1. Ca₂Sc₂O₅ on a SiGe substrate: dielectric-dependent PBE0 (remark: a learned potential made the glass; this method failed its lab check) calculated insulator band gap 5.651 eV
2. Y₀.₈Al₀.₂O₁.₅ on a Si₃Ge substrate: dielectric-dependent PBE0 (remark: a learned potential made the glass; this method failed its lab check) calculated insulator band gap 6.095 eV